Tl2TeO6 [P321, no. 150], gap: HSE06, wavelength: 589, thickness: 500 / r2SCAN+rVV10 with independent particles and HSE06's gap / spread of the onset of absorption between polarisations: 0.18 eV / absorption coefficient at 589 nm: 2.56 per μm / limiting solar efficiency of a film 500 nm thick: 18.0 % / electronic permittivity by independent particles: 5.02